Ac3Si2S8I [C2/c], Si on S's site, site 8f at 0.22 0.43 0.41 | r2SCAN+rVV10 with HSE06 band edges (remark: further charges may be stable) | (4+/2+) transition level above the valence band 1.08 eV | (4+/2+) transition level below the conduction band 2.93 eV | (2+/+) double donor level above the valence band 1.34 eV | (2+/+) double donor level below the conduction band 2.67 eV | (+/0) donor level above the valence band 1.57 eV | (+/0) donor level below the conduction band 2.43 eV
Be<sub>3</sub>Hg<sub>2</sub>ZnTe<sub>6</sub> [P3m1] | revTPSS | calculated energy gap 0.45 eV
K3BAs2 [C2/c], (001) surface, ending in K over As | r2SCAN+rVV10 | Δz of surface K (positive away from the slab center) -0.16 Å
RbKS [Pnma], at 300 K | r2SCAN+rVV10 | upper cut-off frequency enclosing 50% of the integrated spectral thermal conductivity κ(ω) 33 cm⁻¹ | upper cut-off frequency enclosing 90% of the integrated spectral thermal conductivity κ(ω) 136 cm⁻¹
ScHf3Te8 [C2/m], neutral N interstitial, 24-atom cell | optB88-vdW | density of states within about 0.4 eV of the Fermi energy 0.385 states/eV per atom
C<sub>3</sub>H<sub>6</sub>N<sub>4</sub>O [P2<sub>1</sub>/c] | r2SCAN+rVV10 | energy above the convex hull 299 meV atom⁻¹ | cohesive energy of the solid 4.34 eV atom⁻¹ | density 1.55 g/cm^3
nickel disilicide on top of 3C-SiC(110) | r2SCAN with HSE06 band edges (remark: this method failed its lab check) | n-type SBH 0.36 eV | p-type SBH 1.86 eV; vs measured: NiSi2 on SiC (6H): Schottky barrier for electrons = 0.4 eV (300 K, n-type, I-V)
Mg<sub>2</sub>Au<sub>4</sub>Se<sub>5</sub>S<sub>3</sub> [P1] | HSE06 | ω<sub>max</sub>(Γ) of the simulation cell 360.2 cm⁻¹ | MgAu<sub>2</sub>Se<sub>4</sub>–MgAu<sub>2</sub>S<sub>4</sub> mixing energy (I41/a endmembers as reference) 3.710 meV atom⁻¹
GaAl<sub>3</sub>N<sub>2</sub>Sb<sub>2</sub> [P3m1] | r²SCAN (remark: without LO-TO splitting) | ω<sub>max</sub>(Γ) 727 cm⁻¹
K3Pb2PaO6 [P-3m1] | r²SCAN | V<sub>zz</sub> at the Pb nucleus -42.1 ×10²¹ V/m² | lead electric field gradient (EFG) asymmetry parameter 0.00 | V<sub>zz</sub> at the Pa nucleus -9.67 ×10²¹ V/m² | protactinium electric field gradient (EFG) asymmetry parameter 0.00 | V<sub>zz</sub> at the O nucleus 5.01 ×10²¹ V/m² | oxygen electric field gradient (EFG) asymmetry parameter 0.18
MnHf<sub>4</sub>N<sub>5</sub> [I4/m] | r²SCAN | mean atomic volume 11.4 Å³/atom
LiPdAu<sub>3</sub>C<sub>6</sub>N<sub>6</sub> [P312] | PBEsol+DMFT | largest lasting magnetic moment of any d shell in the paramagnetic regime 1.354 Bohr magnetons | max. d-shell μ<sub>inst</sub> 1.543 Bohr magnetons